1. amorphous Hf57La43 oxynitride with 39% N: r²SCAN+rVV10 (remark: a learned potential made the glass) Cahill-Watson-Pohl minimum thermal conductivity at T = 300 K 0.76 W m-1 K-1, Cahill minimum lattice thermal conductivity κ_min at high temperature 0.82 W m-1 K-1, longitudinal sound speed cL 4.47 km s⁻¹, transverse speed of sound 2.27 km s⁻¹
2. amorphous B61P22Ca17 oxide: r²SCAN+rVV10 (remark: a learned potential made the glass) Cahill-Watson-Pohl minimum thermal conductivity at T = 300 K 1.0 W m-1 K-1, Cahill minimum lattice thermal conductivity κ_min at high temperature 1.2 W m-1 K-1, longitudinal sound speed cL 5.32 km s⁻¹, transverse speed of sound 2.93 km s⁻¹
3. amorphous Si59Zn23Y11Na7 oxide: r²SCAN+rVV10 (remark: a learned potential made the glass) Cahill-Watson-Pohl minimum thermal conductivity at T = 300 K 0.95 W m-1 K-1, Cahill minimum lattice thermal conductivity κ_min at high temperature 1.1 W m-1 K-1, longitudinal sound speed cL 5.11 km s⁻¹, transverse speed of sound 2.93 km s⁻¹
4. non-crystalline Zn₀.₇₉Ga₀.₁₃In₀.₀₈O₁.₁₀₅: r²SCAN+rVV10 (remark: a learned potential made the glass) Cahill-Watson-Pohl minimum thermal conductivity at T = 300 K 0.92 W m-1 K-1, Cahill minimum lattice thermal conductivity κ_min at high temperature 1.0 W m-1 K-1, longitudinal sound speed cL 5.08 km s⁻¹, transverse speed of sound 2.44 km s⁻¹
5. amorphous Al41Mg27Hf18Si14 oxide: r²SCAN+rVV10 (remark: a learned potential made the glass) Cahill-Watson-Pohl minimum thermal conductivity at T = 300 K 1.2 W m-1 K-1, Cahill minimum lattice thermal conductivity κ_min at high temperature 1.4 W m-1 K-1, longitudinal sound speed cL 6.11 km s⁻¹, transverse speed of sound 3.26 km s⁻¹
6. non-crystalline Hf₀.₃₂Te₀.₆₈O₂: r²SCAN+rVV10 (remark: a learned potential made the glass) Cahill-Watson-Pohl minimum thermal conductivity at T = 300 K 0.61 W m-1 K-1, Cahill minimum lattice thermal conductivity κ_min at high temperature 0.64 W m-1 K-1, longitudinal sound speed cL 3.31 km s⁻¹, transverse speed of sound 1.93 km s⁻¹
7. amorphous Hf37La31Al25Ta7 oxide: r²SCAN+rVV10 (remark: a learned potential made the glass) Cahill-Watson-Pohl minimum thermal conductivity at T = 300 K 0.86 W m-1 K-1, Cahill minimum lattice thermal conductivity κ_min at high temperature 0.94 W m-1 K-1, longitudinal sound speed cL 4.72 km s⁻¹, transverse speed of sound 2.45 km s⁻¹
8. non-crystalline Ga₇Ge₃₅Se₅₈: r²SCAN+rVV10 (remark: a learned potential made the glass; its conductivities tend to be high) Cahill-Watson-Pohl minimum thermal conductivity at T = 300 K 0.33 W m-1 K-1, Cahill minimum lattice thermal conductivity κ_min at high temperature 0.33 W m-1 K-1, longitudinal sound speed cL 2.61 km s⁻¹, transverse speed of sound 1.45 km s⁻¹